DFT results

With r2SCAN meta-GGA, we obtain for LiBaAs in P63/mmc a G of 29 GPa and a modulus of elasticity of 70 GPa.
With DFT-LDA, we obtain for ceria (ceric oxide) in Fm-3m a mh* (harmonic average over directions) of 1.372 m_0.
Calculations on zinc-blende gallium monoarsenide in F-43m (+2.4% biaxial strain parallel to (001)) with HSE03 yield a calculated energy gap of 0.8 eV. Experiment gives unstrained GaAs (F-43m) a band gap of 1.42 eV (300 K, bulk).
With HSE06 with spin-orbit coupling, we obtain for rhombohedral AgBiHgBr6 in R3 a CB-edge spin splitting Δc from HSE06 of 242 meV, an Eg (HSE06+SOC) of 2.83 eV, a valence-band-edge spin splitting calculated with HSE06 of 49 meV, a HSE06 lowest direct band gap minus fundamental band gap, both including spin–orbit coupling of 0.06 eV and a valence-band-edge valley splitting calculated with HSE06 of 49 meV.
With PW91, we obtain for a sheet of WSSe (two layers, parallel, S over W) a calculated Eg (direct) of 1.258 eV.
Calculations on rhombohedral Cu2BrCl in R-3m with r2SCAN meta-GGA yield a clamped-ion dielectric permittivity ε(∞) of 6.44, a minimum optical phonon frequency at q = 0 of -76 cm-1 and a highest optical phonon frequency for q → 0 including the nonanalytic term of 192 cm-1.
Calculations on HfTa2Nb2C5 in R-3m with GGA-PBE yield a lattice constant a of 3.191 Å, a c-axis length of 39.04 Å, a calculated density of 11.38 g/cm^3, a mean nearest-neighbor separation of 2.244 Å, a shortest bond length from Hf to its first coordination sphere of 2.292 Å and a longest center-to-vertex distance in the Hf coordination polyhedron of 2.292 Å.
Calculations on triclinic Mn5F14 in P-1 with r²SCAN+U yield an average volume per atom of 13 Å3/atom.
With GGA-PBE, we obtain for cubic KLi3Br4 in Pm-3m a mh* (harmonic average over directions) of 1.030 m_0, a Hill shear modulus of 11.62 GPa, an E_VRH of 29.22 GPa, a frequency of the highest optical mode at Γ in the computed cell of 221.3 cm-1, a Voigt-Reuss-Hill Poisson ratio ν_VRH of 0.257 and a longitudinal wave velocity of the polycrystalline aggregate of 3.459 km/s.
With GGA-PBE, we obtain for monoclinic SrBiO2Br in C2/m a calculated density of 6.13 g/cm^3, a formation energy with respect to competing phases of 19 meV per atom and a cohesive energy of 4.27 eV per atom.
Calculations on a freestanding sheet of monoclinic In3Ga3Se4Te2 in Cm (1-layer slab) with PET-MAD-S 1.6+D3(BJ) (machine-learned potential) yield an energy of cleavage of 0.3 J/m².
Calculations on CsSn2Br5 in I4/mcm with r2SCAN meta-GGA (remark: or more) yield a m*e along the heaviest axis of 50 m_0.
Calculations on Al2O3: α-Al2O3 with 2 N added and 1 O removed, in charge state −2, structure b13ab7 with PBEsol yield an energy change from the start of -1.83 eV.
With r2SCAN meta-GGA, we obtain for antifluorite disodium selenide in Fm-3m (+0.5% biaxial strain parallel to (111)) a calculated Eg (direct) of 2.648 eV.
With GGA-PBEsol, we obtain for tetragonal titanium monoaluminide in P4/nmm (4/4 SL) an average volume per atom of 16 Å3/atom.
With r²SCAN+rVV10, we obtain for monoclinic CuSnTaS5 in P21/m an average volume per atom of 21 Å3/atom.
With r2SCAN meta-GGA, we obtain for monoclinic CsPbBi in C2/c a heat of formation of -0.3 eV per atom.
With vdW-DF-C09, we obtain for cubic strontium hafnium oxide in Pm-3m a heat of formation of -3.7 eV per atom. Experimentally, SrHfO3 (monoclinic) has a formation enthalpy of -1827 kJ/mol.
With r²SCAN+rVV10, we obtain for monoclinic Ga(SO4)F in C2/m a calculated density of 3.61 g/cm^3 and a cohesive energy of 4.49 eV per atom.
With HSE06@PBE, we obtain for orthorhombic GeSi2O6 in C222 a calculated energy gap of 6.7 eV.
With r2SCAN meta-GGA, we obtain for orthorhombic Li3Pd4Sn11 in Amm2 a heat of formation of -0.3 eV per atom.
Calculations on rhombohedral K4BeP2 in R-3m with r²SCAN+rVV10 yield a calculated Kane energy at the minimum direct band gap of 0.00 eV and a calculated blueshift of the optical absorption onset from the electronic band gap of 0.77 eV.
With strained cells' levels (r²SCAN, without spin-orbit coupling), we obtain for hexagonal YHPo in P-6m2 (temperature: 300, bands: hse06, carriers: holes, doping: 19) a deformation potential constant for holes of 2.1 eV.
Calculations on tetragonal Y2Pd2H in P4/mmm with a learned potential, quasi-harmonic to first order, on a structure that the potential relaxed and DFT didn't yield a thermal expansion coefficient along the c axis at 300 K from a machine-learned potential of 13.3 ppm/K.
With GGA-PBE, we obtain for trigonal barium metaantimonate in P-31m (remark: doubtful) a mh* (harmonic average over directions) of 2.634 m_0.
With PBEsol+DMFT at 600 K, paramagnetic, we obtain for monoclinic MnRuBr5 in Cm (double counting: following, kelvin: 600) a band gap of the paramagnetic state from DMFT of 0.4 eV, a largest screened local moment along one axis from paramagnetic DMFT of 4.8 Bohr magnetons and a largest instantaneous local magnetic moment along one axis from DMFT of 4.86 Bohr magnetons.
Calculations on orthorhombic LiCaMg in Cmcm with r2SCAN meta-GGA yield an average volume per atom of 28 Å3/atom.
Calculations on CrN in P63/mmc with GGA-PBE yield a largest local moment of 0.75 Bohr magnetons, a magnetization of 0.00 T, a Fermi-level spin polarization magnitude of 0.0 % and an energy change from FM to the most stable non-FM ordering of -9 meV per magnetic atom. As measured, CrN (orthorhombic, Pnma) has an ordered moment of 2.4 μB (for Cr).
With PBE against the same mixture, we obtain for BaZn2 in Imma (compare: mixture) a PBE energy relative to the mixture of competing phases of 4 meV per atom.
With GGA-PBE, we obtain for BaIr2B2 in I4/mmm a heat of formation of -0.5 eV per atom.
With r2SCAN meta-GGA, we obtain for α-trilithium antimonide an electron effective mass m* of 0.29 m_0.
Calculations on tetragonal BePdF4 in I-4 (temperature: 300) with Boltzmann equation in r²SCAN yield an isotropic average of the lattice thermal conductivity tensor at 300 K (Boltzmann transport, r2SCAN meta-GGA) of 8.13 W/m·K.